First-principles data

| Compound | Symmetry | Method | Net moment [μB/formula unit] |
|---|---|---|---|
| CuIn$_2$GeO$_6$ | Pmmn | r²SCAN | 0.00 |